Calculated properties

Within PET-MAD-S 1.6 (machine-learned potential), RaO [P63/mmc] is found to have a unit-cell volume of 90.44 Å³ and a number of formula units Z of 2.
Within LDA, SSeZn2 [#160] is found to have a unit cell volume (hexagonal axes) of 246.5 Å³ and a number of formula units Z of 3.
Within r2SCAN+rVV10, Os4Au5 [I4/mmm] is found to have a cell volume V (18 atoms) of 284.1 Å³ and a volume per atom of 15.78 Å³.
Within r2SCAN+rVV10, C30H40CoN6 [P-1] is found to have a conventional cell volume of 674.5 Å³, a number of atoms in the cell of 77 and a volume per atom of 8.760 Å³.